Compound & Space group & Functional & Result \\
\hline
Rh4CoNi5 & C2/m & r2SCAN & volume of the unit cell (Z = 2) 242.5 Å³; volume per atom 12.13 Å³ \\
Ta8W & I4/mmm & r2SCAN & volume of the unit cell (18 atoms) 321.0 Å³ \\
Ca4Cl5F3 & Pm & PET-MAD-S 1.6 (machine-learned potential) & volume of the unit cell (12 atoms) 235.1 Å³ \\
Mn$_3$Fe$_2$Ge$_3$ & P6$_3$/mcm & r2SCAN & volume of the unit cell (Z = 2) 218.7 Å³ \\
Sr$_{15}$PdSn$_8$O$_{32}$ & Pm & r2SCAN & volume of the unit cell (56 atoms) 833.3 Å³ \\
ReMoWO$_9$ & P3m1 & rSCAN & volume of the unit cell (12 atoms) 162.2 Å³ \\
BiAsO$_4$ & Pbcn & PET-OMat-S (machine-learned potential) & volume of the unit cell 326.2 Å³; number of formula units Z 4 \\
Y$_2$SiO$_4$(CO$_3$) & P$\bar{1}$ & r2SCAN & volume of the unit cell 251.2 Å³; number of atoms in the cell 22; volume per atom 11.42 Å³ \\
CoNi$_3$ & P6$_3$/mmc & PBEsol & volume of the unit cell (8 atoms) 83.13 Å³ \\
In$_3$GaN$_4$ & P$\bar{4}$3m & PBEsol & volume of the unit cell 114.6 Å³; number of formula units Z 1 \\
In2Te & P63/mmc & r2SCAN & volume of the unit cell 192.3 Å³; number of atoms in the cell 6 \\
K$_2$FeF$_4$ & I4/mmm & r2SCAN & volume of the unit cell (Z = 2) 222.9 Å³ \\